## cubic antiperovskite InMn3N
r²SCAN results
volume per atom: 13.8 Å³/atom

## BGaIn2N4 (Amm2, #38)
HSE06 results
computed band gap: 1.36 eV

## (100)-oriented AgS4SrTa surface (P2_1/m, #11), 11.8-Å-thick slab
HSE06 results
surface electron affinity: 3.85 eV

## barium zinc pyrovanadate (P2_1/c, #14), conduction electrons
r²SCAN + spin-orbit coupling results
remark: The electrons are so heavy that they may hop rather than move in bands, which the calculation assumes
Seebeck coefficient at 600 K and a carrier concentration of 1e+18 cm⁻³: -793 uV/K
Seebeck coefficient at 600 K and a carrier concentration of 1e+19 cm⁻³: -595 uV/K
Seebeck coefficient at 600 K and a carrier concentration of 1e+20 cm⁻³: -396 uV/K
Seebeck coefficient at 600 K and a carrier concentration of 1e+21 cm⁻³: -195 uV/K

## gamma-germanium monoselenide (P6_3mc, #186), 600 K
r²SCAN+rVV10 results
median group velocity v_g of the heat carriers in the most thermally resistive direction: 1.3 km/s
median heat-carrier lifetime in the least thermally conductive direction: 29 ps

## Na2O10UW2 (P-1, #2)
r²SCAN results
computed band gap: 2.41 eV

## RbNa2TmF6 (R3), F vacancy, site 9b at 0.01 0.34 0.13
r²SCAN with HSE06 band edges results
remark: 4f levels left out
trap level E_t − E_v (+1/0): 7.06 eV
donor ionization energy (+1/0): 1.46 eV
acceptor ionization energy (0/-1): 8.03 eV
trap depth E_c − E_t (0/-1): 0.50 eV

## CsS3 (P-1, #2), holes
r²SCAN + spin-orbit coupling results
largest ratio of power factor to scattering time at 300 K: 5.8 ×10¹⁰ W/(m K² s)
largest ratio of power factor to scattering time at 600 K: 6.5 ×10¹⁰ W/(m K² s)

## (100)-oriented C4H6AgN3 surface (I-42d, #122), top layer 2 H, then NH2 (out of C2NH2), 2 C, 2 C (out of C2NH2) and 2 H
r²SCAN+rVV10 results
surface formation energy: 0.19 J/m^2

## GeMnTi (Pnma, #62)
r²SCAN results
mean atoms-in-molecules (AIM) basin volume for Ti: 11.2 Å3
mean atoms-in-molecules (AIM) basin volume for Mn: 13.6 Å3
mean atoms-in-molecules (AIM) basin volume for Ge: 20.5 Å3

## MoPt5 (Cmmm)
SevenNet-0 (machine-learned potential) results
volume per atom: 15.7 Å³/atom

## C2HfNbTa (Imm2, #44)
MS-PBEl results
density of states within about 0.2 eV of the Fermi energy: 0.290 states/eV per atom

## Mg4N8NbTa3 (R-3m, #166)
r²SCAN results
occupation n_5d per Ta atom: 3.0
occupied Ta 5d band center relative to the Fermi level: -5.04 eV
occupation n_4d per Nb atom: 3.3
occupied Nb 4d band center relative to the Fermi level: -4.46 eV
occupation n_2p per N atom: 4.5
occupied N 2p band center relative to the Fermi level: -5.01 eV

## (001)-oriented Li2Sr3 surface (P4_2/mnm, #136), top layer 2 Sr, then Li
r²SCAN results
vacuum work function: 2.56 eV

## BaF9Zn3 (P6/mmm, #191)
HSE06 results
computed single-spin-channel band gap: 6.29 eV

## Co4GaSc5 (P4/mmm, #123), +2.4% uniaxial deformation along [100]
r²SCAN results
magnetic moment per atom: 0.16 Bohr magnetons per atom

## Ag4Bi2O5 (Pnna, #52)
r²SCAN results
mean on-site interatomic force constant (IFC) for Ag: 114 N/m
mean on-site interatomic force constant (IFC) for Bi: 230 N/m
mean on-site interatomic force constant (IFC) for O: 151 N/m

## Ba2Ge4PdPt3 (P-4m2, #115)
r²SCAN results
remark: metallic, and in good metals electrons carry most of the heat
B/G: 2.86
longitudinal wave velocity: 3.68 km/s
transverse wave speed c_T: 1.80 km/s
mean sound velocity v_m: 2.02 km/s
Debye temp.: 218 K
minimum lattice thermal conductivity: 0.53 W m⁻¹ K⁻¹

## silicon monotelluride (Cmc2_1, #36)
HSE06 results
computed E_g^dir: 1.103 eV

## HgCd3O4 (Pmn21), holes
r²SCAN + spin-orbit coupling results
remark: The undoped crystal's own electrons and holes change the coefficient by 10 μV/K or more up to 10²⁰ per cm³ at 300 K, up to 10²⁰ at 600 K and up to 10²¹ at 900 K, and the second set's often at heavier doping and lower temperature too. Those values, of which some even have their sign reversed, hang on the gap, and on giving electrons and holes the same relaxation time. r2SCAN usually makes a gap too narrow. HSE06 gives these bands a gap of 0.56 eV
maximum PF/τ at 300 K with a Seebeck coefficient of at least 100 μV/K in magnitude: 9.2 ×10¹⁰ W/(m K² s)

## B2Ir5Sc2Sn (P4/mbm, #127)
r²SCAN results
bulk modulus B: 240 GPa

## (10-11)-oriented F6MgSnZn surface (P312, #149), top layer F, then F and Mg and, on the other side, top layer F, then F and Zn
r²SCAN results
surface energy averaged over both terminations: 0.31 J/m^2
E_SS − E_V (filled surface states): 0.31 eV
mean direction-averaged surface stress (tensile positive): 0.5 N/m

## β-cryolite (sodium aluminum fluoride) (Immm, #71), holes
HSE06 + spin-orbit coupling results
Seebeck coefficient at 300 K and a carrier concentration of 1e+18 cm⁻³: 816 uV/K
Seebeck coefficient at 300 K and a carrier concentration of 1e+19 cm⁻³: 618 uV/K
Seebeck coefficient at 300 K and a carrier concentration of 1e+20 cm⁻³: 420 uV/K
Seebeck coefficient at 300 K and a carrier concentration of 1e+21 cm⁻³: 224 uV/K

## zincblende magnesium selenide (F-43m, #216), nitrogen-on-selenium substitution
HSE06 results
remark: further charges may be stable
trap level E_t − E_v (+3/+2): 0.01 eV
trap depth E_c − E_t (+3/+2): 3.66 eV
trap level E_t − E_v (+2/+1): 0.11 eV
trap depth E_c − E_t (+2/+1): 3.56 eV
trap level E_t − E_v (+1/0): 0.51 eV
donor ionization energy (+1/0): 3.16 eV

## HfZr2NbN4 (P2/m)
r²SCAN results
colour parameter L*: 94
CIELAB a* (+ red, − green): -2
CIELAB b* (+ yellow, − blue): 8
colour coordinate C* (CIELAB): 8

## ordered PbSe0.6Te0.4 (Immm, #71)
PBEsol results
formation enthalpy: -0.45 eV/atom

## K4NaNp3O12 (I4/mmm, #139)
r²SCAN+U results
formation enthalpy: -2.65 eV/atom

## NpOCl4 (I4/m)
r²SCAN+rVV10 shifted to the HSE06 gap results
refractive index extrapolated to infinite wavelength: 2.16
optical dielectric constant: 4.69
index of refraction n for 589 nm light: 2.38
birefringence Δn at long wavelengths: 0.190
Δn(589 nm): 0.273
direct absorption onset at α = 1 μm⁻¹: 2.79 eV

## CePd2Si2 (I4/mmm, #139)
r²SCAN results
interband part of Im ε(ω) at a photon energy of 0.5 eV: 68
interband part of Im ε(ω) at a photon energy of 0.75 eV: 58
interband part of Im ε(ω) at a photon energy of 1 eV: 35
interband part of Im ε(ω) at a photon energy of 1.25 eV: 21
interband part of Im ε(ω) at a photon energy of 1.5 eV: 22
interband part of Im ε(ω) at a photon energy of 2 eV: 13

## H2Li2Pd (I4/mmm, #139)
r²SCAN results
real part of the dielectric function at 633 nm: -6.0
imaginary relative permittivity (2nk) at 633 nm: 3.2

## Mg3N8Si3Y2 (Pm, #6), aluminum-on-silicon substitution (site 2 of 2), 1 out of 6
r²SCAN+rVV10 results
total magnetic moment per cell: 1 Bohr magnetons
largest single-site spin moment (m_max): 0.297 Bohr magnetons

## Co2Si(001) on a BaMgF4(010) substrate
r²SCAN+rVV10 with HSE06 band edges results
remark: this method failed a lab check: a barrier's change between two metals on one substrate
φ_Bn: 3.17 eV
φ_Bp: 6.30 eV